First-principles data

According to r²SCAN+SOC, electron carriers in orthorhombic Rb2AgNbS4 (Fddd, orthorhombic) has a Seebeck coefficient at 600 K (doping 1e+18 per cm³) of -765 μV/K, a Seebeck coefficient at 600 K (doping 1e+19 per cm³) of -566 μV/K, a Seebeck coefficient at 600 K (doping 1e+20 per cm³) of -368 μV/K and a Seebeck coefficient at 600 K (doping 1e+21 per cm³) of -168 μV/K.
At the DFT-r2SCAN level, rhombohedral Sc8C3O4N (R-3m, rhombohedral) shows a nearest neighbours (Sc–C) of 2.23 Å, a nearest neighbours (Sc–N) of 2.24 Å and a nearest neighbours (Sc–O) of 2.30 Å.
According to DFT-PBEsol, tetragonal Al3BN2P2 (P-4m2, tetragonal) has a bulk modulus of 151 GPa.
At the DFT-r2SCAN level, orthorhombic LaCu6Al5 (Fddd, orthorhombic) shows a states at the Fermi level of 0.20 per eV per atom.
According to DFT-r2SCAN, the diamond(111)–Hf5Ge3 interface has an interface energy of 3.40 J/m².
At the r²SCAN with HSE06 band edges level, the AlGaN2(000-1)–ScB12 interface (remark: this method failed its lab check) shows an electron barrier of 0.90 eV and a hole barrier of 3.28 eV.
According to DFT-r2SCAN, MgGeZnSe3 (P3m1) (at 1.5 GPa) has a volume of 20 Å³/atom.
At the PET-OMat-S (machine-learned potential) level, cubic MgZrAuZn (F-43m, cubic) shows a bulk modulus of 99 GPa.
According to DFT-r2SCAN, V_Ce× in skutterudite CeRu4As12 (Ce-rich growth conditions) has a unrelaxed formation energy of 5.76 eV and a change of net moment of 0.7 μB.
According to DFT-r2SCAN, trigonal MnCoGe (P3m1, trigonal) has a mean linear thermal expansion (100 K) of 6.6 ppm/K, a mean linear thermal expansion (200 K) of 10.1 ppm/K, a mean linear thermal expansion (300 K) of 11.1 ppm/K, a mean linear thermal expansion (400 K) of 11.5 ppm/K, a mean linear thermal expansion (500 K) of 11.6 ppm/K and a mean linear thermal expansion (700 K) of 11.8 ppm/K.
According to r²SCAN+rVV10, monoclinic TlCu2BrCl2 (P21/m, monoclinic) has a field gradient Vzz (Tl) of 3.03 ×10²¹ V/m², a field gradient's asymmetry (Tl) of 0.11, a field gradient Vzz (Cu) of -2.68 ×10²¹ V/m², a field gradient's asymmetry (Cu) of 0.94, a quadrupole coupling size (Cu) of 14.2 MHz and a highest NQR line (Cu) of 8.10 MHz.
At the DFT-r2SCAN level, monoclinic Mg2Ge3O8 (C2/m, monoclinic) shows a vibrational free energy (50 K) of 79 meV/atom, a vibrational free energy (100 K) of 79 meV/atom, a vibrational free energy (200 K) of 73 meV/atom, a vibrational free energy (298 K) of 62 meV/atom, a vibrational free energy (600 K) of -7 meV/atom and a vibrational free energy (1000 K) of -151 meV/atom.
According to r²SCAN+rVV10, trigonal K2Na4Ca18O21 (P-3m1, trigonal) has a formation energy of -2.8 eV/atom.
At the DFT (LDA) level, orthorhombic Pt4TiSi3 (Cmm2, orthorhombic) (remark: doubtful: the cells may differ in a second way, such as a distortion that only some of them made, so their differences needn't come from the stated change) shows a density of states within about 0.4 eV of the Fermi level of 0.468 states/eV per atom.
According to r²SCAN+rVV10, corrected for spin-orbit coupling, double perovskite Ba2CoWO6 has a formation energy of -2.7 eV/atom.
According to r²SCAN+U+rVV10, monoclinic ordered VI1.5Br1.5 (Pm, monoclinic) has a field gradient Vzz (V) of 7.30 ×10²¹ V/m², a field gradient's asymmetry (V) of 0.49, a quadrupole coupling size (V) of 9.18 MHz and a highest NQR line (V) of 1.92 MHz.
At the PET-OMat-S (machine-learned potential) level, the monoclinic Ta5Mo(100) surface (C2/m, monoclinic) (slab thickness = 9.8 Å) shows a surface energy of 2.6 J/m2.
At the DFT-r2SCAN level, tetragonal Ta5W4Al (P4/mmm, tetragonal) shows a states at Fermi level with spin-orbit coupling of 0.51 per eV per atom and a cohesive energy with spin-orbit coupling of 7.29 eV/atom.
According to DFT-HSE06, Se_O in non-crystalline Al40O60 (remark: this method failed its lab check; a learned potential made the glass) has a standard deviation over sites of the transition level above valence band (+2/+1) of 0.37 eV, a standard deviation over sites of the transition level above valence band (+1/0) of 0.28 eV and a standard deviation over sites of the transition level above valence band (+2/0) of 0.32 eV.
According to r²SCAN+rVV10, orthorhombic Ga5As3Se3 (Pmm2, orthorhombic) (T = 600 K) has a cubic forces at classical thermal displacements percent of harmonic of 24, a four phonon percent of heat carrying phonons scattering of 23 and a tunnelling percent of conductivity of 3.
According to DFT-PBEsol, the orthorhombic Rb2GeClBr3(100) surface (Immm, orthorhombic) (slab thickness = 12.9 Å) has a surface energy of 0.2 J/m2.
According to DFT-r2SCAN, orthorhombic Y3Zn2Al9 (Immm, orthorhombic) has a bulk modulus of 82 GPa.
According to DFT-r2SCAN, rhombohedral AgAu12Al6 (R-3, rhombohedral) has a states at the Fermi level of 0.27 per eV per atom.
At the DFT-r2SCAN level, monoclinic Sr8PtP2 (C2/m, monoclinic) shows a volume of 40 Å³/atom.